{"compound": "trigonal In₂NP", "space_group": "P3m1, No. 156", "method": "r2SCAN+D4", "unit cell volume [Å³]": 241.6, "number of formula units Z": 3}
{"compound": "HgZnGe2P4", "space_group": "I-4", "method": "r2SCAN+rVV10", "unit cell volume [Å³]": 333.9, "number of formula units Z": 2, "volume per atom [Å³]": 20.87}
{"compound": "cubic CuNiTe", "space_group": "F4̄3m, No. 216", "method": "LDA", "unit cell volume (12 atoms) [Å³]": 188.6}
{"compound": "orthorhombic Al₃Ca₂Zn₄", "space_group": "Cmce, No. 64", "method": "r²SCAN", "unit cell volume [Å³]": 684.0, "number of formula units Z": 4}